CuS2C2O6F6 (P-1), sheet, 2 layers
functional: rVV10
cleavage energy: 0.18 J/m²

Hf3CN2 (C2/m), C2/m order with 44% unlike pairs
functional: DFT-r2SCAN
theoretical band gap: 0.00 eV

Na3Ce2ScS6 (C2/m)
functional: DFT-r2SCAN
effective density of valence states at 300 K: 1.3e+21 per cm³
distance to the next valence band of its spin: 0.00 eV
distance to the valence top of the other spin: 2.05 eV

Ca4Al2Si2O11 (C2)
functional: DFT-r2SCAN
field gradient Vzz (Al): -0.50 ×10²¹ V/m²
field gradient's asymmetry (Al): 0.87
quadrupole coupling size (Al): 1.78 MHz
highest NQR line (Al): 0.482 MHz
field gradient Vzz (Si): -3.73 ×10²¹ V/m²
field gradient's asymmetry (Si): 0.35

Tl2Ac2PaS6 (C2/m)
functional: r2SCAN+rVV10 shifted to the HSE06 gap
theoretical onset above band gap: 0.06 eV
onset of direct absorption at 10 per μm: 4.77 eV
direct absorption at 589 nm: 0.00 per μm
efficiency of an ideal solar cell 0.5 μm thick by direct absorption: 13.5 %

K2MnBr5 (Cmcm)
functional: DFT-HSE06
theoretical band gap: 1.57 eV

FeAu2ScO6 (C2/c)
functional: r2SCAN+U
magnetic moment: 0.00 μB per atom

Hf2Ti4TaNb2 (P-1)
functional: DFT-r2SCAN
states at the Fermi level: 1.02 per eV per atom

Mg4LaSi3 (P4/mmm)
functional: DFT-HSE06
density of states within about 0.2 eV of the Fermi level: 0.231 states/eV per atom

half-Heusler LuPtSb (F-43m)
functional: DFT-r2SCAN
mean phonon frequency (Lu): 118 cm-1
mean phonon frequency (Pt): 100 cm-1
mean phonon frequency (Sb): 138 cm-1

C7H5KOS (C2/c)
functional: r2SCAN+rVV10
elastic constant (C44): 6.3 GPa
elastic constant (C55): 4.9 GPa
elastic constant (C66): 5.4 GPa
elastic constant (C15): -1.6 GPa
elastic constant (C25): 0.2 GPa
elastic constant (C35): -1.9 GPa

BaCuTiS3 (Cmcm)
functional: DFT-r2SCAN
remark: without LO-TO splitting
highest zone-center phonon: 322 cm⁻¹